Calculated properties

r2SCAN+rVV10 with HSE06 band edges predicts that the orthorhombic Sb2Se3 (100)/cubic KMnF3 (110) heterointerface has a valence band offset of Sb2Se3 with respect to KMnF3 of 0.90 eV and a conduction band offset of Sb2Se3 with respect to KMnF3 of -2.84 eV.
r2SCAN meta-GGA gives Fe2IrCu (Cmmm) an average volume per atom of 12.8 Å^3/atom.
r2SCAN meta-GGA predicts that Cu15Nb2V3Se20 (P-42m) has a formation energy of -0.59 eV atom⁻¹.
r2SCAN+U+rVV10 predicts that C4H12N2O6V2 (P21/c) has a C 2p electron count per atom (filled states) of 2.9, an occupied C 2p band centre relative to the VBM of -4.64 eV, an O 2p electron count per atom (filled states) of 4.8 and an occupied O 2p band centre relative to the VBM of -1.76 eV.
r2SCAN+U predicts that BaCe2O4 (Pnma) (at 300 K) has an a-axis lattice thermal conductivity of a single 100 nm grain of 1.5 W/m·K, a lattice contribution to the thermal conductivity along b within one grain of size 100 nm of 3.3 W/m·K and a grain-interior phonon thermal conductivity parallel to c at 100 nm grain size of 1.4 W/m·K.
r2SCAN meta-GGA gives In3AlP4 (P-43m) an ion-clamped dielectric constant of 8.91, an ε_ion of 2.78, a refr. index of 2.99, an optical birefringence of 0.000, a R (below Eg) of 0.248 and an electronic polarisability of 33.7 Å³ per formula unit.
Measurements on CeN (Fm-3m) find a formation enthalpy of -331 kJ/mol (298 K). MACE-MPA-0 (a learned potential that was trained on PBE), at its own relaxed structure and not DFT's gives rock-salt CeN a formation energy of -1.50 eV atom⁻¹.
r2SCAN with spin–orbit coupling gives Zr2TiNi3PdAs4 (Pm) (remark: The undoped crystal's own electrons and holes change the coefficient by 10 μV/K or more up to 10²⁰ per cm³ at 300 K, up to 10²¹ at 600 K and up to 10²¹ at 900 K, and the second set's often at heavier doping and lower temperature too. Those values, of which some even have their sign reversed, hang on the overlap, and on giving electrons and holes the same relaxation time. r2SCAN can close a real gap. HSE06 gives these bands no gap) a relaxation-time-normalized electrical conductivity of the undoped crystal along its most conductive axis at 300 K of 25 ×10¹⁸ per Ω m s, a relaxation-time-normalized electrical conductivity of the undoped crystal along its most conductive axis at 600 K of 31 ×10¹⁸ per Ω m s, a relaxation-time-normalized electrical conductivity of the undoped crystal along its most conductive axis at 900 K of 37 ×10¹⁸ per Ω m s, an undoped electrical conductivity normalised by relaxation time τ (second principal axis, 300 K) of 15 ×10¹⁸ per Ω m s, an undoped electrical conductivity normalised by relaxation time τ (second principal axis, 600 K) of 19 ×10¹⁸ per Ω m s and an undoped electrical conductivity normalised by relaxation time τ (second principal axis, 900 K) of 22 ×10¹⁸ per Ω m s.
r2SCAN+rVV10 gives Bi2ZnO4 (C2/m) (remark: elastically unstable) an elastic tensor component C46 of -2.8 GPa.
DFT (PBEsol) gives Pd4NiCu3 (P4/mmm) a cell length a of 4.128 Å, a c lattice constant of 6.064 Å, a crystal density of 10.85 g/cm^3, an average nearest-neighbour interatomic distance of 2.558 Å and a mean interatomic distance between palladium and its 8 nearest neighbouring atoms of 2.561 Å.
r2SCAN+D3(BJ) predicts that ZrTi4Se10 (P-3m1) (pressurized to 1 GPa) has a cell length a of 3.573 Å, a c lattice constant of 29.66 Å, a crystal density of 5.432 g/cm^3, an average nearest-neighbour interatomic distance of 2.569 Å, a shortest Zr–X distance (X in the first shell) of 2.646 Å and a longest center-to-vertex distance in the Zr coordination polyhedron of 2.646 Å.
HSE06 with spin–orbit coupling gives electrons in Sr3Ga4O9 (P-1) a thermopower at 300 K for a doping level of 1e+18 cm⁻³ of -371 uV/K, a thermopower at 300 K for a doping level of 1e+19 cm⁻³ of -183 uV/K and a thermopower at 300 K for a doping level of 1e+20 cm⁻³ of -54 uV/K.
r2SCAN meta-GGA gives YPd7Te2 (I4/mmm) an electronic DOS at the Fermi energy of 0.47 per eV per atom.
r2SCAN meta-GGA gives MgAgAuGa (F-43m) an average Bader charge of Mg of 1.63 e, an average Bader charge of Ag of -0.48 e, an average Bader charge of Au of -1.36 e and an average Bader charge of Ga of 0.22 e.
r2SCAN+rVV10 gives C6H21BN3P (Cc) an elastic tensor component C44 of 6.9 GPa, an elastic tensor component C55 of 2.8 GPa, an elastic tensor component C66 of 3.5 GPa, an elastic tensor component C15 of 0.2 GPa, an elastic tensor component C25 of -0.4 GPa and an elastic tensor component C35 of -0.8 GPa.
DFT (PBEsol) predicts that the (11-20) facet of RaGaAs (P3m1) (film 6.5 angstroms in thickness) has a surface energy of 0.46 J m-2.
r2SCAN+rVV10 gives Ba6P3O (Cmc2_1) (at 300 kelvin) a median MFP of heat-carrying phonons of 29 nm, a v_median of heat-carrying phonons of 1.5 km/s and a median τ of heat-carrying phonons of 14 ps.
rVV10 gives AgAuS2 (C2/m) (-1% uniaxial strain along [100]) a lowest zone-centre optic mode frequency (negative when imaginary) of 47.63 1/cm.
HSE06+D3 gives C7H6ClNO2 (P-1) (pressurized to 1.5 GPa) (remark: doubtful: two programs disagree under rVV10) a direction-averaged hole mass mh (harmonic mean) of 3.586 m_0.
r2SCAN meta-GGA gives MgWTe3O12 (P2) a me* of 0.95 m_0.
r2SCAN meta-GGA gives VW2Al (P4_2/mmc) an imaginary dielectric function ε2 (interband only) at 3 eV of 23 and an imaginary dielectric function ε2 (interband only) at 5 eV of 14.
r2SCAN meta-GGA gives Sr3Pd2Au (Cmmm) a density of states at the Fermi level with spin-orbit coupling of 0.36 per eV per atom.
r2SCAN+U predicts that Sr2ScUO6 (P2_1/c) has a formation energy of -3.61 eV atom⁻¹.
HSE06+D3 predicts that MgSn2O5 (Cmcm) has a computed band-gap energy of 3.81 eV.